Computed values

According to Boltzmann transport at a constant relaxation time (r²SCAN's bands fitted to HSE06's, with spin-orbit coupling), TiMoS₄ in #164 (temperature: 300, bands: hse06) has a Seebeck coefficient without doping at 300 K of -21 μV/K.

According to AM05, TaMnRu2 in P4/mmm has a density of states within about 0.2 eV of the Fermi level of 0.510 states/eV per atom, a mean Fermi velocity of 3.725 10⁵ m/s, a spin polarisation near the Fermi level of 54.72 % and a largest spin moment on one atom of 3.271 μB.

At the r2SCAN level, Cr₃Se₃S in #8 (600 K) shows a frequency below which heat is carried (50%) of 65 cm-1 and a frequency below which heat is carried (90%) of 130 cm-1.

According to r2SCAN, YSc5Mg4 in P4/mmm has a plasma frequency of 2.31 eV, a rms Fermi velocity of 2.34 ×10⁵ m/s, a resistivity times mean free path of 24.1 ×10⁻¹⁶ Ω m², a lowest plasma frequency of 1.86 eV, a highest plasma frequency of 2.51 eV and a resistivity times mean free path along best axis of 21.4 ×10⁻¹⁶ Ω m².

At the SevenNet-0 (machine-learned potential) level, Fe₂Ga₂Ge in #164 (remark: not the ground state) shows an elastic constant C44 of 22.91 GPa, a Poisson's ratio (Hill average) of 0.379, a longitudinal speed of sound in a polycrystal of 3.949 km/s, a transverse speed of sound in a polycrystal of 1.744 km/s and an elastic Debye temperature of 242.3 K.

At the r2SCAN level, Hf₄RhGa₃ in #25 shows an absorption of a small sphere in water (400 to 700 nm) of 18 μm²/μm³ and an absorption of a small sphere in water (700 to 1350 nm) of 5.0 μm²/μm³.

At the r²SCAN+rVV10 level, Ba6As2I3Cl in C2/m shows a states at Fermi level with spin-orbit coupling of 0.39 per eV per atom.

According to r2SCAN, amorphous W52Nb48 (remark: a learned potential made the glass) has a density of 13.314 g/cm³, a mean coordination of 12.857, a mean bond length of 2.948 Å and a formation energy of 0.294 eV/atom.

According to r2SCAN, Sc2TiRh5B2 in P4/mbm has a field gradient Vzz (Sc) of 1.23 ×10²¹ V/m², a field gradient's asymmetry (Sc) of 0.88, a quadrupole coupling size (Sc) of 6.56 MHz, a highest NQR line (Sc) of 1.29 MHz, a field gradient Vzz (Ti) of -0.52 ×10²¹ V/m² and a field gradient's asymmetry (Ti) of 0.00.

At the r2SCAN level, TiFe₂Pt₉ in #123 shows a mean Bader charge (Ti) of 1.70 e, a mean Bader charge (Fe) of 1.04 e and a mean Bader charge (Pt) of -0.42 e.

According to HSE06, a H interstitial (Hᵢ) in Na₂HfSi₂O₇ in #2 has a transition level above valence band (+1/-1) of 4.45 eV and a transition level below conduction band (+1/-1) of 2.03 eV.

At the r²SCAN+rVV10 level, Fm-3m YSb(100) on Pnma GeS(100) (remark: this method failed a lab check: work of separation) shows a work of separation of 0.59 J/m².

At the r2SCAN level, Li₂CeSbS₄ in #74 shows a calculated least direct gap of 0.73 eV and a calculated band gap with spin-orbit coupling of 0.62 eV.

At the r2SCAN level, KCm(NH₂)₄ in #15 shows an electron mass (along b) of 0.44 m_e, an electron mass (at 2° from a) of 0.47 m_e and an electron mass (at 2° from the normal to the ab plane) of 0.49 m_e.

According to r2SCAN, CsRa₂Nb₃O₁₀ in #123 has a bulk modulus of 91 GPa.

At the PBE0 level, the N-vacancy pair (NO–VAl) in θ-alumina (remark: N_O–v_Al(+2) can rearrange into a lower defect; N_O–v_Al can rearrange into a lower defect; the host may rearrange around v_Al(+1)) shows a binding energy (positive if they attract) (N_O(+1) + v_Al(+1) → N_O–v_Al(+2)) of 5.38 eV.